At the HSE06 with independent particles level, CsCu3O2 (space group P-3m1) shows a Abbe number on HSE06's bands of 9.6, an electronic permittivity by independent particles on HSE06's bands of 3.82 and an absorption coefficient at 193 nm on HSE06's bands of 66.10 per μm.